| compound | symmetry | method | electron DOS effective mass (G0W0) [m_0] |
|---|---|---|---|
| trigonal BaLa4Ti4O15 | P3c1, trigonal | G0W0@r2SCAN, with spin-orbit coupling where it matters, at 300 K | 5.37 |